First-principles data

| Compound | Space group | System | measured | Functional | Result |
|---|---|---|---|---|---|
| A15 Nb3Al | Pm-3n, #223 | pressure: 3 GPa | Nb3Al (Pm-3n) at ambient pressure: Sommerfeld coefficient = 31.808 mJ/(mol K²) (solid-state reacted powder, not annealed) | PBEsol+DMFT | electronic specific heat coefficient 19.904 mJ/(mol K²) |
| CrCo3 (111) | Pm-3m, #221 | film 8.0 angstroms in thickness | - | PBEsol+DMFT | electronic specific heat coefficient 22.980 mJ/(mol K²) |
| ScCoSi2 | Cmcm, #63 | - | - | r2SCAN | hull distance 34 meV atom⁻¹; cohesive energy per atom 5.21 eV atom⁻¹; D(EF) 0.23 per eV per atom; γ_bare 2.20 mJ/(mol K²); density 4.85 g/cm^3 |
| CuInS2 | R3m, #160 | - | - | r2SCAN | mean linear expansion coefficient α at room temperature 10.84 10⁻⁶/K; CTE perpendicular to c at room temperature 7.608 10⁻⁶/K; c-axis coefficient of thermal expansion (CTE) at room temperature 17.32 10⁻⁶/K; mean Gruneisen parameter ⟨γ⟩ (300 K) 1.220; isobaric heat capacity at room temperature 93.04 J/(mol K); entropy at 298.15 K 136.20 J/(mol K) |
| CaFe2O4-type CaCo2O4 | - | - | - | r2SCAN, quasi-harmonic to first order, at constant pressure, with the electrons' part, if any | r2SCAN-calculated heat capacity Cp at room temperature 126.0 J/(mol K) |
| MgPtAu | Cm, #8 | - | - | r2SCAN | hull distance 35 meV atom⁻¹; cohesive energy per atom 4.22 eV atom⁻¹; D(EF) 0.23 per eV per atom; γ_bare 1.62 mJ/(mol K²); density 14.22 g/cm^3; ΔHf (incl. SOC) -0.602 eV atom⁻¹ |
| Fe5Rh2Pd2 | C2/m, #12 | - | - | r2SCAN | hull distance 136 meV atom⁻¹; cohesive energy per atom 4.76 eV atom⁻¹; D(EF) 0.71 per eV per atom; γ_bare 15.12 mJ/(mol K²); density 9.62 g/cm^3 |
| AlSb | P42/mnm | - | AlSb (F-43m): standard entropy = 64.2 J/(mol K) (298.16 K, low-temperature specific heat) | r2SCAN+rVV10 | entropy of lattice vibrations at 50 K 10.0 J/(mol K); entropy of lattice vibrations at 100 K 24.8 J/(mol K); entropy of lattice vibrations at 200 K 49.0 J/(mol K); entropy of lattice vibrations at 298 K 66.4 J/(mol K); entropy of lattice vibrations at 600 K 99.6 J/(mol K); entropy of lattice vibrations at 1000 K 124.6 J/(mol K) |